Formula & Method & Result \\
\hline
Mo2N(001) on top of cubic CdSe(100) & r2SCAN+rVV10 & shortest film–substrate distance 2.65 Å; potential step due to the interface dipole -2.34 eV \\
PtCoO2(0001) on top of CaZn2P2(10-11) & r2SCAN+rVV10 & shortest film–substrate distance 2.26 Å; potential step due to the interface dipole 2.18 eV \\
NbSi2(0001) on top of NbAs(001) & r2SCAN+rVV10 & shortest film–substrate distance 2.58 Å \\
NbAs2(001) on top of hexagonal MoS2(0001) & r2SCAN+rVV10 & shortest film–substrate distance 2.43 Å; potential step due to the interface dipole -0.751 eV \\
MoB2(10-14) on top of Ba3P4(010) & r2SCAN+rVV10 & shortest film–substrate distance 1.98 Å; potential step due to the interface dipole 2.26 eV \\
P-3m1 Sc2C(0001) on Pm-3m PrB6(111) & r2SCAN+rVV10 & shortest film–substrate distance 2.36 Å; ΔΦ (Sc2C relative to PrB6) 0.0607 eV \\
Cmcm YGe3(010) on I4/mmm NbPd3(001) & r2SCAN+rVV10 & shortest film–substrate distance 2.60 Å; ΔΦ (YGe3 relative to NbPd3) 0.307 eV \\
Mo2C(101) on top of BaSnF6(11-20) & r2SCAN+rVV10 & shortest film–substrate distance 2.12 Å; potential step due to the interface dipole 0.191 eV \\
Au(111) on top of ZnSb(100), lattice match 3 & r2SCAN+rVV10 & shortest film–substrate distance 2.54 Å; potential step due to the interface dipole 0.500 eV \\
Pt(111) on top of SnSe2(0001) & r2SCAN+rVV10 & shortest film–substrate distance 2.37 Å; potential step due to the interface dipole 0.482 eV \\
Pd(100) on top of LaSF(001) & r2SCAN+rVV10 & shortest film–substrate distance 2.53 Å; potential step due to the interface dipole 0.482 eV \\
Fm-3m HfN(100) on Fm-3m BaO(100) & r2SCAN+rVV10 & shortest film–substrate distance 1.96 Å; potential step due to the interface dipole 1.76 eV \\